DFT results

| compound | space group | method | total magnetic moment [μB/formula unit] |
|---|---|---|---|
| monoclinic Fe3ScO6 | P21, no. 4 | r2SCAN+U | 0.00 |
| cubic Ba2SrWO6 | Fm-3m, no. 225 | PBE0 | 0.00 |